DFT results

- In1 Pd2 Se3 (space group P3̄m1, No. 164): r²SCAN interband imaginary permittivity ε″ at 3 eV 10, interband imaginary permittivity ε″ at 5 eV 5.9
- Ga3 Ge2 La3 Ru1 (space group P6̄2m, No. 189): r²SCAN interband imaginary permittivity ε″ at 0.5 eV 19, interband imaginary permittivity ε″ at 0.75 eV 19, interband imaginary permittivity ε″ at 1 eV 18, interband imaginary permittivity ε″ at 1.25 eV 22, interband imaginary permittivity ε″ at 1.5 eV 20, interband imaginary permittivity ε″ at 2 eV 24
- Ga8 Ho3 Ir3 (space group Immm, No. 71): r²SCAN interband imaginary permittivity ε″ at 0.5 eV 57, interband imaginary permittivity ε″ at 0.75 eV 33, interband imaginary permittivity ε″ at 1 eV 34, interband imaginary permittivity ε″ at 1.25 eV 26, interband imaginary permittivity ε″ at 1.5 eV 19, interband imaginary permittivity ε″ at 2 eV 20
- Au1 Ir1 Zn2 (space group P4/mmm, No. 123): r²SCAN interband imaginary permittivity ε″ at 0.5 eV 35, interband imaginary permittivity ε″ at 0.75 eV 31, interband imaginary permittivity ε″ at 1 eV 36, interband imaginary permittivity ε″ at 1.25 eV 26, interband imaginary permittivity ε″ at 1.5 eV 22, interband imaginary permittivity ε″ at 2 eV 19
- Ge2 Pd1 (space group Cmce, No. 64): r²SCAN interband imaginary permittivity ε″ at 3 eV 18, interband imaginary permittivity ε″ at 5 eV 8.7
- C2 Nb1 V1 (space group R3̄m, No. 166): r²SCAN interband imaginary permittivity ε″ at 3 eV 19, interband imaginary permittivity ε″ at 5 eV 13
- Au4 Y1 Zn2 Zr1 (space group P4/mmm, No. 123): r²SCAN interband imaginary permittivity ε″ at 0.5 eV 91, interband imaginary permittivity ε″ at 0.75 eV 43, interband imaginary permittivity ε″ at 1 eV 27, interband imaginary permittivity ε″ at 1.25 eV 19, interband imaginary permittivity ε″ at 1.5 eV 15, interband imaginary permittivity ε″ at 2 eV 13
- Sr2Zn4GaAl3 (space group P-4m2): r²SCAN interband imaginary permittivity ε″ at 0.5 eV 33, interband imaginary permittivity ε″ at 0.75 eV 25, interband imaginary permittivity ε″ at 1 eV 16, interband imaginary permittivity ε″ at 1.25 eV 16, interband imaginary permittivity ε″ at 1.5 eV 17, interband imaginary permittivity ε″ at 2 eV 20
- Al1 Ni4 Si1 (space group C2/m, No. 12): r²SCAN interband imaginary permittivity ε″ at 0.5 eV 44, interband imaginary permittivity ε″ at 0.75 eV 19, interband imaginary permittivity ε″ at 1 eV 18, interband imaginary permittivity ε″ at 1.25 eV 18, interband imaginary permittivity ε″ at 1.5 eV 15, interband imaginary permittivity ε″ at 2 eV 11
- GdPaMn4Si4 (space group P4/mmm): r²SCAN interband imaginary permittivity ε″ at 3 eV 12, interband imaginary permittivity ε″ at 5 eV 10
- La3 O1 S2 (space group P3̄m1, No. 164): r²SCAN interband imaginary permittivity ε″ at 0.5 eV 52, interband imaginary permittivity ε″ at 0.75 eV 28, interband imaginary permittivity ε″ at 1 eV 14, interband imaginary permittivity ε″ at 1.25 eV 8.0, interband imaginary permittivity ε″ at 1.5 eV 5.7, interband imaginary permittivity ε″ at 2 eV 2.2
- As1 C2 Ge1 Ti4 (space group P6̄m2, No. 187): r²SCAN interband imaginary permittivity ε″ at 3 eV 16, interband imaginary permittivity ε″ at 5 eV 13
- Mg1 Pt4 Sr2 Zn3 (space group P4̄m2, No. 115): r²SCAN interband imaginary permittivity ε″ at 0.5 eV 36, interband imaginary permittivity ε″ at 0.75 eV 41, interband imaginary permittivity ε″ at 1 eV 46, interband imaginary permittivity ε″ at 1.25 eV 36, interband imaginary permittivity ε″ at 1.5 eV 25, interband imaginary permittivity ε″ at 2 eV 17
- In2 La2 Sn1 (space group C2/m, No. 12): r²SCAN interband imaginary permittivity ε″ at 3 eV 14, interband imaginary permittivity ε″ at 5 eV 8.1
- Au3 Mg5 Sr1 (space group Cmcm, No. 63): r²SCAN interband imaginary permittivity ε″ at 3 eV 5.2, interband imaginary permittivity ε″ at 5 eV 3.6
- Ni3 Ru1 Y4 (space group P4/mmm, No. 123): r²SCAN interband imaginary permittivity ε″ at 3 eV 10, interband imaginary permittivity ε″ at 5 eV 11
- La2Cu4AlSn3 (space group P-4m2): r²SCAN interband imaginary permittivity ε″ at 3 eV 13, interband imaginary permittivity ε″ at 5 eV 9.0
- Ni12 P7 Sc2 (space group P6̄, No. 174): r²SCAN interband imaginary permittivity ε″ at 3 eV 12, interband imaginary permittivity ε″ at 5 eV 7.6
- Ag7 Cu2 (space group I4/mmm, No. 139): r²SCAN interband imaginary permittivity ε″ at 0.5 eV 17, interband imaginary permittivity ε″ at 0.75 eV 8.2, interband imaginary permittivity ε″ at 1 eV 4.2, interband imaginary permittivity ε″ at 1.25 eV 1.7, interband imaginary permittivity ε″ at 1.5 eV 1.1, interband imaginary permittivity ε″ at 2 eV 1.5
- La2 P4 Rh3 Ti1 (space group P4̄m2, No. 115): r²SCAN interband imaginary permittivity ε″ at 0.5 eV 42, interband imaginary permittivity ε″ at 0.75 eV 40, interband imaginary permittivity ε″ at 1 eV 23, interband imaginary permittivity ε″ at 1.25 eV 17, interband imaginary permittivity ε″ at 1.5 eV 19, interband imaginary permittivity ε″ at 2 eV 19
- ZrZnAl (space group P-6m2): r²SCAN interband imaginary permittivity ε″ at 0.5 eV 19, interband imaginary permittivity ε″ at 0.75 eV 20, interband imaginary permittivity ε″ at 1 eV 23, interband imaginary permittivity ε″ at 1.25 eV 23, interband imaginary permittivity ε″ at 1.5 eV 20, interband imaginary permittivity ε″ at 2 eV 18
- Cu2 Hf1 Pd5 (space group I4/mmm, No. 139): r²SCAN interband imaginary permittivity ε″ at 0.5 eV 19, interband imaginary permittivity ε″ at 0.75 eV 35, interband imaginary permittivity ε″ at 1 eV 61, interband imaginary permittivity ε″ at 1.25 eV 52, interband imaginary permittivity ε″ at 1.5 eV 33, interband imaginary permittivity ε″ at 2 eV 29
- Au1 Mg1 Sb1 (space group F4̄3m, No. 216): r²SCAN interband imaginary permittivity ε″ at 3 eV 20, interband imaginary permittivity ε″ at 5 eV 7.4
- Rh4AuZn5 (space group P4/mmm): r²SCAN interband imaginary permittivity ε″ at 0.5 eV 44, interband imaginary permittivity ε″ at 0.75 eV 31, interband imaginary permittivity ε″ at 1 eV 26, interband imaginary permittivity ε″ at 1.25 eV 17, interband imaginary permittivity ε″ at 1.5 eV 17, interband imaginary permittivity ε″ at 2 eV 17
- Al1 Au1 Nb1 (space group P6̄m2, No. 187): r²SCAN interband imaginary permittivity ε″ at 0.5 eV 25, interband imaginary permittivity ε″ at 0.75 eV 33, interband imaginary permittivity ε″ at 1 eV 38, interband imaginary permittivity ε″ at 1.25 eV 33, interband imaginary permittivity ε″ at 1.5 eV 25, interband imaginary permittivity ε″ at 2 eV 23
- CaRuIrSi2 (space group I-4m2): r²SCAN interband imaginary permittivity ε″ at 0.5 eV 26, interband imaginary permittivity ε″ at 0.75 eV 19, interband imaginary permittivity ε″ at 1 eV 14, interband imaginary permittivity ε″ at 1.25 eV 16, interband imaginary permittivity ε″ at 1.5 eV 17, interband imaginary permittivity ε″ at 2 eV 17
- Al5 Rh2 Sr1 (space group Immm, No. 71): r²SCAN interband imaginary permittivity ε″ at 0.5 eV 61, interband imaginary permittivity ε″ at 0.75 eV 58, interband imaginary permittivity ε″ at 1 eV 39, interband imaginary permittivity ε″ at 1.25 eV 29, interband imaginary permittivity ε″ at 1.5 eV 18, interband imaginary permittivity ε″ at 2 eV 9.7
- Ga2 Sb2 Sr1 (space group R3̄m, No. 166): r²SCAN+rVV10 interband imaginary permittivity ε″ at 3 eV 17, interband imaginary permittivity ε″ at 5 eV 8.8
- Mg7 Ru1 Y3 (space group P6₃/mmc, No. 194): r²SCAN interband imaginary permittivity ε″ at 3 eV 9.8, interband imaginary permittivity ε″ at 5 eV 4.2
- In4 Pd5 Sr2 (space group Fmmm, No. 69): r²SCAN interband imaginary permittivity ε″ at 3 eV 7.2, interband imaginary permittivity ε″ at 5 eV 4.6
- Hf2 Pt9 Sb1 (space group P4/mmm, No. 123): r²SCAN interband imaginary permittivity ε″ at 0.5 eV 17, interband imaginary permittivity ε″ at 0.75 eV 19, interband imaginary permittivity ε″ at 1 eV 20, interband imaginary permittivity ε″ at 1.25 eV 31, interband imaginary permittivity ε″ at 1.5 eV 29, interband imaginary permittivity ε″ at 2 eV 30
- Ag1 Si4 Ti4 (space group C2/m, No. 12): r²SCAN interband imaginary permittivity ε″ at 0.5 eV 44, interband imaginary permittivity ε″ at 0.75 eV 48, interband imaginary permittivity ε″ at 1 eV 39, interband imaginary permittivity ε″ at 1.25 eV 30, interband imaginary permittivity ε″ at 1.5 eV 24, interband imaginary permittivity ε″ at 2 eV 19